DFT results

Crystal, Symmetry, Method, Remark, Mixing energy relative to VGe and VSi in the P213 structure [meV atom⁻¹]
rhombohedral ordered VSi0.25Ge0.75, R3, LDA, doubtful: it includes the strain energy of another functional's geometry, 6.328